When Ti2Pt2GaSb in I-42d (at 300 K) is calculated with r²SCAN, the phonon thermal conductivity in the a direction inside one 100 nm grain is 6.9 W/m·K, the κ$_L$ ∥ b (within one 100 nm grain) is 6.9 W/m·K and the intragrain lattice thermal conductivity along c for a grain size of 100 nm is 6.4 W/m·K.

We ran r²SCAN on strontium pyrovanadate (Sr$_2$V$_2$O$_7$) in No. 2 (at a temperature of 600 K) and found that its phonon thermal conductivity in the a direction inside one 100 nm grain is 1.3 W/m·K, its κ$_L$ ∥ b (within one 100 nm grain) is 1.1 W/m·K and its intragrain lattice thermal conductivity along c for a grain size of 100 nm is 0.98 W/m·K.

When Al$_3$O$_3$N in No. 62 (at a temperature of 300 K) is calculated with r²SCAN, the phonon thermal conductivity in the a direction inside one 100 nm grain is 20 W/m·K, the κ$_L$ ∥ b (within one 100 nm grain) is 19 W/m·K and the intragrain lattice thermal conductivity along c for a grain size of 100 nm is 18 W/m·K.

We ran r²SCAN on La₃MnAlS₇ in P6₃, hexagonal (temp. 300 K) and found that its phonon thermal conductivity in the a direction inside one 100 nm grain is 1.1 W/m·K, its κ$_L$ ∥ b (within one 100 nm grain) is 1.1 W/m·K and its intragrain lattice thermal conductivity along c for a grain size of 100 nm is 1.6 W/m·K.

When FeCrV4O12 in C2 (at 300 K) is calculated with r²SCAN+U, the phonon thermal conductivity in the a direction inside one 100 nm grain is 2.2 W/m·K, the κ$_L$ ∥ b (within one 100 nm grain) is 2.7 W/m·K and the intragrain lattice thermal conductivity along c for a grain size of 100 nm is 3.6 W/m·K.

When Ca$_2$ZnP$_2$ in No. 36 (at a temperature of 300 K) is calculated with r²SCAN, the phonon thermal conductivity in the a direction inside one 100 nm grain is 3.0 W/m·K, the κ$_L$ ∥ b (within one 100 nm grain) is 1.3 W/m·K and the intragrain lattice thermal conductivity along c for a grain size of 100 nm is 2.0 W/m·K.

We ran r²SCAN on ZrPN₃ in C2/c, monoclinic (temp. 600 K) and found that its phonon thermal conductivity in the a direction inside one 100 nm grain is 2.8 W/m·K, its κ$_L$ ∥ b (within one 100 nm grain) is 2.6 W/m·K and its intragrain lattice thermal conductivity along c for a grain size of 100 nm is 5.1 W/m·K.

When diaspore (aluminium oxyhydroxide) (at a temperature of 300 K) is calculated with r²SCAN, the phonon thermal conductivity in the a direction inside one 100 nm grain is 14 W/m·K, the κ$_L$ ∥ b (within one 100 nm grain) is 33 W/m·K and the intragrain lattice thermal conductivity along c for a grain size of 100 nm is 13 W/m·K.

When ZnMnSi$_2$O$_6$ in No. 15 (at a temperature of 300 K) is calculated with r²SCAN+U, the phonon thermal conductivity in the a direction inside one 100 nm grain is 2.8 W/m·K, the κ$_L$ ∥ b (within one 100 nm grain) is 2.6 W/m·K and the intragrain lattice thermal conductivity along c for a grain size of 100 nm is 5.9 W/m·K.

We ran r²SCAN on kyawthuite (bismuth antimonate) in No. 15 (at a temperature of 600 K) and found that its phonon thermal conductivity in the a direction inside one 100 nm grain is 2.4 W/m·K, its κ$_L$ ∥ b (within one 100 nm grain) is 1.6 W/m·K and its intragrain lattice thermal conductivity along c for a grain size of 100 nm is 2.5 W/m·K.

When Ca$_4$Ta$_2$O$_9$ in No. 165 (at a temperature of 600 K) is calculated with r²SCAN, the phonon thermal conductivity in the a direction inside one 100 nm grain is 2.3 W/m·K, the κ$_L$ ∥ b (within one 100 nm grain) is 2.3 W/m·K and the intragrain lattice thermal conductivity along c for a grain size of 100 nm is 2.1 W/m·K.

We ran r²SCAN+U on Cr$_2$TeO$_6$ in No. 136 (at a temperature of 600 K) and found that its phonon thermal conductivity in the a direction inside one 100 nm grain is 11 W/m·K, its κ$_L$ ∥ b (within one 100 nm grain) is 11 W/m·K and its intragrain lattice thermal conductivity along c for a grain size of 100 nm is 13 W/m·K.